{"formula": "tetragonal ZrSiS", "sg": "#129", "case": "ε_biax = -3% in the (110) plane, all other strains zero", "xc": "DFT (PBEsol)", "E_strained − E_unstrained [meV atom⁻¹]": 37.72, "average in-plane stress (tensile positive) [GPa]": -13.05}
{"formula": "tetragonal Y2BiO2", "sg": "#139", "case": "+3.6% [100] uniaxial strain, lateral dimensions fixed", "xc": "DFT-LDA", "remark": "doubtful", "E_strained − E_unstrained [meV atom⁻¹]": 10.50}
{"formula": "monoclinic In3GaTe2SeS", "sg": "#8", "case": "+4.5% shear deformation between [001] and [010]", "xc": "r2SCAN+rVV10", "E_strained − E_unstrained [meV atom⁻¹]": 4.639, "shear stress [GPa]": 1.054}
{"formula": "rhombohedral Zn2SSe", "sg": "#160", "case": "(0001) biaxial strain, ε = +2%", "xc": "r2SCAN meta-GGA", "E_strained − E_unstrained [meV atom⁻¹]": 7.159, "average in-plane stress (tensile positive) [GPa]": 2.761}